| Compound | Symmetry | System | Method | Remark | Result |
|---|---|---|---|---|---|
| YScAg4 | P4/mmm | Hf_Y, 1 in 4 | vdW-DF-C09 | - | density of states N(E) averaged over approximately E_F ± 0.4 eV 0.423 states/eV per atom |
| Y3MoC3 | Cmcm | La_Y (site 1 of 2), 8.33% La | HSE06 | - | density of states N(E) averaged over approximately E_F ± 0.4 eV 0.320 states/eV per atom |
| Sr2Pd4CuSn3 | P-4m2 | Pt_Pd (site 1 of 3), 1 in 16 | r2SCAN | - | density of states N(E) averaged over approximately E_F ± 0.4 eV 0.489 states/eV per atom |
| HfCoNiSi3 | R3m | - | PBEsol | - | density of states N(E) averaged over approximately E_F ± 0.4 eV 0.397 states/eV per atom |
| SrAg2IrF8 | P2/m | on the lattice of BaAg2IrF8 | PBEsol | - | density of states N(E) averaged over approximately E_F ± 0.4 eV 0.496 states/eV per atom; spin polarisation of the electronic states near the Fermi level -32.40 %; largest local spin magnetic moment μ_spin 0.558 μ_B |
| K3ZrNb2O9 | P-3m1 | - | r2SCAN | - | density of states N(E) averaged over approximately E_F ± 0.4 eV 0.389 states/eV per atom |
| NbSe2 | P63/mmc | - | optB88-vdW | - | density of states N(E) averaged over approximately E_F ± 0.4 eV 0.629 states/eV per atom |
| La2CoCuC | P4/mmm | Va_Co[0], 30-atom cell | SOGGA11 | - | density of states N(E) averaged over approximately E_F ± 0.4 eV 0.704 states/eV per atom |
| Cu4PbSiS4Se2 | Cm | - | PBEsol | - | density of states N(E) averaged over approximately E_F ± 0.4 eV 0.326 states/eV per atom |
| V6MnIn | Pm-3 | Ti substituting for Mn, 1 in 4 | HSE06 | - | density of states N(E) averaged over approximately E_F ± 0.4 eV 0.767 states/eV per atom |
| Pb5Si10C | P3m1 | - | SCAN | - | density of states N(E) averaged over approximately E_F ± 0.4 eV 0.230 states/eV per atom |
| V3Ni | Pm-3n | Sb substituting for Ni, 1 in 8 | LDA | - | density of states N(E) averaged over approximately E_F ± 0.4 eV 1.309 states/eV per atom |
| Al6AsP2Sb3 | C2/m | - | PBEsol+D3(BJ) | - | density of states N(E) averaged over approximately E_F ± 0.4 eV 0.364 states/eV per atom |
| Hf2Te3 | R-3 | N_i[0], 30-atom cell | r2SCAN+D3(BJ) | - | density of states N(E) averaged over approximately E_F ± 0.4 eV 0.405 states/eV per atom |
| Ru2B3 | P63/mmc | - | optB88-vdW | - | density of states N(E) averaged over approximately E_F ± 0.4 eV 0.214 states/eV per atom |
| Ag3AuSb4Te4 | P-1 | P-1 order with 50% unlike pairs | r2SCAN | - | density of states N(E) averaged over approximately E_F ± 0.4 eV 0.275 states/eV per atom |
| YIr3 | C2/m | Va_Ir[0] (site 1 of 3), 36-atom cell | PBEsol | - | density of states N(E) averaged over approximately E_F ± 0.4 eV 0.855 states/eV per atom |
| MgZr3N | Pmmm | Va_N[0], 30-atom cell | PBEsol | - | density of states N(E) averaged over approximately E_F ± 0.4 eV 0.720 states/eV per atom |
| ScTi7 | P-6m2 | - | PBEsol | - | density of states N(E) averaged over approximately E_F ± 0.4 eV 1.172 states/eV per atom; ΔH_mix from the P63/mmc end members Ti and Sc 27.74 meV per atom; shear modulus (VRH average) 51.75 GPa; aggregate Young's modulus Y (VRH) 133.9 GPa; highest Gamma-point phonon wavenumber of the calculated cell 272.6 1/cm; VRH Poisson's ratio 0.294 |
| Fe12PtPd3 | Im-3m | - | MS-B86bl | - | density of states N(E) averaged over approximately E_F ± 0.4 eV 0.925 states/eV per atom; spin polarisation of the electronic states near the Fermi level -67.19 %; largest local spin magnetic moment μ_spin 2.819 μ_B |
| MnAu14Ge | Amm2 | Va_Au[0] (site 5 of 7), 32-atom cell | HSE06 | - | density of states N(E) averaged over approximately E_F ± 0.4 eV 0.284 states/eV per atom; spin polarisation of the electronic states near the Fermi level -2.91 %; largest local spin magnetic moment μ_spin 4.539 μ_B |
| MgCu2O3 | Pmmn | - | LDA | doubtful: a missing or small moment may come from starting with too little spin, or none | density of states N(E) averaged over approximately E_F ± 0.4 eV 0.343 states/eV per atom |
| ordered W0.5Mo0.5Ge0.5Si1.5 | Cmcm | - | PBEsol | - | density of states N(E) averaged over approximately E_F ± 0.4 eV 0.150 states/eV per atom |
| VCo6Ge6 | P6/mmm | - | PBEsol | - | density of states N(E) averaged over approximately E_F ± 0.4 eV 0.849 states/eV per atom; spin polarisation of the electronic states near the Fermi level 4.43 %; largest local spin magnetic moment μ_spin 0.789 μ_B |